{"compound": "Hf3MoCN3", "space_group": "Pm-3m", "method": "MACE-MPA-0 (machine-learned potential)", "lowest optical phonon at the zone centre (negative if imaginary) [cm⁻¹]": 59.00}
{"compound": "NiPSe3", "space_group": "C2/m", "system": "+3.6% biaxial strain in the (001) plane", "method": "HSE06", "remark": "not the ground state", "net magnetic moment [μB per atom]": 0.4}
{"compound": "NaICl3", "space_group": "C2/m", "method": "r2SCAN+rVV10", "formation energy [eV per atom]": -1.0}
{"compound": "RbSbTe2", "space_group": "R3m", "method": "PET-OMat-S (machine-learned potential)", "lowest optical phonon at the zone centre (negative if imaginary) [cm⁻¹]": 50.79}
{"compound": "RbCO2N5", "space_group": "Cc", "method": "r2SCAN", "energy above hull [meV/atom]": 626, "cohesive energy [eV/atom]": 4.36, "density [g/cm³]": 2.43}
{"compound": "intermetallic Y4Ag3Sn", "space_group": "I4/mmm", "method": "r2SCAN", "states at Fermi level with spin-orbit coupling [per eV per atom]": 0.60}
{"compound": "TiV2Mo3B4 (titanium vanadium molybdenum boride)", "space_group": "Amm2", "method": "r2SCAN with the coupling to phonons", "Sommerfeld coefficient γ in r2SCAN, with any correction for spin-orbit coupling [mJ/(mol K²)]": 8.23}
{"compound": "Mg2NiF6 (magnesium nickel fluoride)", "space_group": "P42/mnm", "method": "r2SCAN+U", "isochoric specific heat at 298 K [J/(g K)]": 0.826}
{"compound": "double perovskite LiLa2TaO6", "system": "n-type carriers", "method": "r2SCAN+SOC", "Seebeck coefficient at 300 K (doping 1e+18 per cm³) [μV/K]": -659, "Seebeck coefficient at 300 K (doping 1e+19 per cm³) [μV/K]": -461, "Seebeck coefficient at 300 K (doping 1e+20 per cm³) [μV/K]": -270, "Seebeck coefficient at 300 K (doping 1e+21 per cm³) [μV/K]": -111}
{"compound": "Al3CrO6 (aluminum chromium oxide)", "space_group": "Pc", "method": "r2SCAN+U and HSE06", "remark": "signs depend on the cell's orientation", "piezoelectric stress coefficient (e31) [C/m²]": 0.04, "piezoelectric stress coefficient (e32) [C/m²]": -0.10, "piezoelectric stress coefficient (e33) [C/m²]": -0.37, "piezoelectric stress coefficient (e35) [C/m²]": 0.04}
{"compound": "Mg2ZrS4 (magnesium zirconium sulfide)", "space_group": "C2/m", "method": "MACE-MPA-0 (machine-learned potential)", "formation energy [eV per atom]": -1.4}
{"compound": "Sc3IrAl3Ge2 (scandium iridium aluminum germanide)", "space_group": "P-62m", "method": "r2SCAN", "interband ε2 (0.5 eV)": 9.0, "interband ε2 (0.75 eV)": 5.5, "interband ε2 (1 eV)": 7.8, "interband ε2 (1.25 eV)": 24, "interband ε2 (1.5 eV)": 19, "interband ε2 (2 eV)": 20}
{"compound": "orthorhombic MgSnN2", "method": "r2SCAN+SOC", "undoped conductivity over relaxation time (900 K) [×10¹⁸ per Ω m s]": 0.00041}
{"compound": "intermetallic ScRhCoCd", "space_group": "Imm2", "method": "r2SCAN", "remark": "doubtful", "volume [Å³ per atom]": 16}
{"compound": "YRu2P2 (yttrium ruthenium phosphide)", "space_group": "I4/mmm", "system": "(001) facet", "method": "r2SCAN", "surface energy [J/m²]": 1.2}
{"compound": "Ca4LaO(BO3)3", "space_group": "Cm", "system": "Ca on La's site", "method": "DD-RSH-CAM", "remark": "further charges may be stable", "transition level above valence band (0/-1) [eV]": 1.99, "transition level below conduction band (0/-1) [eV]": 6.06}
{"compound": "Ag2InGaO4", "space_group": "P-3m1", "system": "electrons", "method": "r2SCAN+SOC", "remark": "The undoped crystal's own electrons and holes change the coefficient by 10 μV/K or more up to 10¹⁸ per cm³ at 900 K, and the second set's often at heavier doping and lower temperature too. Those values hang on the gap, and on giving electrons and holes the same relaxation time. r2SCAN usually makes a gap too narrow. HSE06 gives these bands a gap of 1.74 eV", "Seebeck coefficient at 600 K (doping 1e+18 per cm³) [μV/K]": -442, "Seebeck coefficient at 600 K (doping 1e+19 per cm³) [μV/K]": -250, "Seebeck coefficient at 600 K (doping 1e+20 per cm³) [μV/K]": -94}
{"compound": "intermetallic BaPt4Cd", "space_group": "F-43m", "system": "-1% biaxial strain in the (001) plane", "method": "PET-MAD-S 1.6 (machine-learned potential)", "energy relative to the unstrained cell [meV/atom]": 2.298, "mean in-plane stress, positive in tension [GPa]": -1.914}
{"compound": "Ag2CuGaSe4", "space_group": "I-4", "method": "r2SCAN", "states at the Fermi level [per eV per atom]": 0.84}
{"compound": "C2/m MgMoO4 (110)/P42/mnm MgH2 (101) heterojunction", "method": "r2SCAN+rVV10 with HSE06 band edges", "valence offset (film less substrate) [eV]": -1.66, "conduction offset (film less substrate) [eV]": -1.42}
{"compound": "ordered HfSe0.5S1.5", "space_group": "P-3m1", "system": "n-type carriers", "method": "r2SCAN+SOC", "remark": "The undoped crystal's own electrons and holes change the coefficient by 10 μV/K or more up to 10¹⁸ per cm³ at 900 K, and the second set's often at heavier doping and lower temperature too. Those values hang on the gap, and on giving electrons and holes the same relaxation time. r2SCAN usually makes a gap too narrow. HSE06 gives these bands a gap of 1.44 eV", "highest power factor over relaxation time (with a coefficient of at least 100 microvolt per K, 300 K) [×10¹⁰ W/(m K² s)]": 3.7}
{"compound": "HfZrPd4In2", "space_group": "P-6m2", "system": "neutral Zr interstitial, 32-atom cell", "method": "HSE06", "density of states within about 0.4 eV of the Fermi level [states/eV per atom]": 0.408}
{"compound": "AlCrF6 (aluminum chromium fluoride)", "space_group": "R-3", "system": "at 300 K", "method": "r2SCAN+U", "lattice thermal conductivity [W/(m K)]": 16, "isotopically pure lattice thermal conductivity [W/(m K)]": 16, "lattice thermal conductivity in 100 nm grains [W/(m K)]": 11, "lattice thermal diffusivity [mm²/s]": 5.5, "isochoric heat capacity [MJ/(m³ K)]": 2.84, "heat capacity weighted anharmonic linewidth percent of frequency": 1.2}
{"compound": "SrPuBr6", "space_group": "R-3", "method": "r2SCAN+rVV10 shifted to the HSE06 gap", "calculated onset above band gap [eV]": 0.02, "onset of direct absorption at 10 per μm [eV]": 2.67, "direct absorption at 589 nm [per μm]": 0.75, "efficiency of an ideal solar cell 0.5 μm thick by direct absorption [%]": 19.6}